First-principles data

Task: estimate the DFT (r2SCAN) result for YGa₆ (P4/nbm, tetragonal).
Answer: convex hull distance ΔE_hull 0.0 meV atom⁻¹, cohesive energy (E_coh) 3.37 eV/atom, N(E_F) 0.14 per eV per atom, band value of the electronic specific heat coefficient 2.31 mJ/(mol K²) and crystal density 6.37 g/cm^3

Task: estimate the DFT (r2SCAN) result for Pt₂Ge (P4/nmm, tetragonal).
Answer: convex hull distance ΔE_hull 112 meV atom⁻¹, cohesive energy (E_coh) 5.40 eV/atom, N(E_F) 0.16 per eV per atom, band value of the electronic specific heat coefficient 1.14 mJ/(mol K²), crystal density 16.14 g/cm^3 and SOC-corrected formation energy -0.265 eV/atom

Task: estimate the DFT (r2SCAN) result for Sc₈CoZn₃ (P6₃mc, hexagonal).
Answer: convex hull distance ΔE_hull 9 meV atom⁻¹, cohesive energy (E_coh) 3.71 eV/atom, N(E_F) 0.92 per eV per atom, band value of the electronic specific heat coefficient 25.9 mJ/(mol K²) and crystal density 4.25 g/cm^3

Q: What does DFT (r2SCAN) give for Ag5In (R32)?
A: The convex hull distance ΔE_hull is 0.0 meV atom⁻¹, the cohesive energy (E_coh) is 2.83 eV/atom, the N(E_F) is 0.24 per eV per atom, the band value of the electronic specific heat coefficient is 3.36 mJ/(mol K²) and the crystal density is 10.09 g/cm^3.

Task: estimate the DFT (r2SCAN) result for RhIrZn₂ (Cm, monoclinic).
Answer: convex hull distance ΔE_hull 43 meV atom⁻¹, cohesive energy (E_coh) 4.18 eV/atom, N(E_F) 0.30 per eV per atom, band value of the electronic specific heat coefficient 2.84 mJ/(mol K²), crystal density 12.9 g/cm^3 and SOC-corrected formation energy -0.297 eV/atom

Task: estimate the r2SCAN+rVV10 result for InSn₂Te₄ (I-42d, tetragonal).
Answer: convex hull distance ΔE_hull 56 meV atom⁻¹, cohesive energy (E_coh) 3.06 eV/atom, N(E_F) 0.29 per eV per atom, band value of the electronic specific heat coefficient 4.69 mJ/(mol K²), crystal density 6.06 g/cm^3 and SOC-corrected formation energy -0.255 eV/atom

Task: estimate the DFT (r2SCAN) result for La₃RuIn (P-1, triclinic).
Answer: convex hull distance ΔE_hull 62 meV atom⁻¹, cohesive energy (E_coh) 4.54 eV/atom, N(E_F) 0.78 per eV per atom, band value of the electronic specific heat coefficient 9.25 mJ/(mol K²) and crystal density 7.15 g/cm^3

Task: estimate the DFT (r2SCAN) result for La₆Au₂C (P2₁/c, monoclinic).
Answer: convex hull distance ΔE_hull 4 meV atom⁻¹, cohesive energy (E_coh) 4.72 eV/atom, N(E_F) 0.87 per eV per atom, band value of the electronic specific heat coefficient 18.45 mJ/(mol K²), crystal density 7.56 g/cm^3 and SOC-corrected formation energy -0.510 eV/atom